| Compound | Symmetry | Method | Result |
|---|---|---|---|
| Pb4C3Ge | I-42m, No. 121 | DFT (r2SCAN) | conventional cell volume (Z = 2) 345.6 Å³ |
| MgZnO2 | Cm, No. 8 | DFT (PBEsol) | conventional cell volume (24 atoms) 284.6 Å³; volume per atom 11.86 Å³ |
| Ag3IBr2 | P-3m1, No. 164 | SevenNet-0 (machine-learned potential) | conventional cell volume (6 atoms) 158.6 Å³ |
| LiAg3Pd3O8 | C2/m, No. 12 | DFT (r2SCAN) | conventional cell volume 390.9 Å³; number of formula units Z 2 |
| tetragonal Na3SbS4 | - | hybrid DFT (HSE06) | conventional cell volume 378.7 Å³; number of formula units Z 2 |
| SnGeSSe | P21/m | r2SCAN+rVV10 | conventional cell volume 194.2 Å³; number of atoms in the cell 8 |
| Bi4SnTe7 | P-3m1 | r2SCAN+rVV10 | conventional cell volume 413.3 Å³; number of atoms in the cell 12 |
| Mg2BiBr | R3m, No. 160 | DFT (LDA) | conventional cell volume (hexagonal axes, 12 atoms) 380.9 Å³ |